{"formula": "Nb4VCo5", "sg": "P4/mmm", "xc": "MACE-MPA-0 (machine-learned potential)", "volume per atom [Å3/atom]": 14}
{"formula": "RbGeAs", "sg": "R3m", "xc": "r2SCAN+rVV10", "volume per atom [Å3/atom]": 28}
{"formula": "Ag5Sn", "sg": "P-62m", "case": "+2% biaxial strain parallel to (0001)", "xc": "HSE06", "volume per atom [Å3/atom]": 19}
{"formula": "HfSb", "sg": "P2_13", "xc": "r2SCAN+SOC", "volume per atom [Å3/atom]": 22}
{"formula": "As2Te2S", "sg": "R-3m", "xc": "r2SCAN+rVV10", "volume per atom [Å3/atom]": 26}
{"formula": "Sr2Fe2OS2Br2", "sg": "I4/mmm", "xc": "PBEsol", "volume per atom [Å3/atom]": 19}
{"formula": "Ba2PtAu", "sg": "P2_1/m", "xc": "r²SCAN", "volume per atom [Å3/atom]": 32}
{"formula": "CuMnTeS", "sg": "R3m", "xc": "r²SCAN", "volume per atom [Å3/atom]": 23}